First-principles data

Within r²SCAN, Y3NiGa5 intermetallic (space group No. 189) is found to have a PDOS(E_F) of yttrium 4d orbitals per eV per atom of Y of 0.40, a PDOS(E_F) of nickel 3d orbitals per eV per atom of Ni of 0.17, a PDOS(E_F) of gallium 4s orbitals per eV per atom of Ga of 0.014 and a PDOS(E_F) of gallium 4p orbitals per eV per atom of Ga of 0.13.